DFT results

At the r2SCAN+rVV10 level, Bi<sub>3</sub>Br<sub>5</sub>F<sub>10</sub>Sb<sub>2</sub> [C2/m, monoclinic] shows a magnetic moment of 0.00 μB per formula unit.